Calculated properties

Formula, Symmetry, Theory, Result
KSr2F6, Immm, r2SCAN, nearest neighbours (F–F) 1.96 Å; nearest neighbours (Sr–F) 2.45 Å; nearest neighbours (K–F) 2.70 Å
thortveitite-type indium pyrosilicate, -, r2SCAN, bulk modulus 171 GPa
AgVBr4, C2/c, r2SCAN+U+rVV10, formation energy -0.80 eV per atom
CaAmV2O8, I-4m2, HSE06, calculated least direct gap 2.20 eV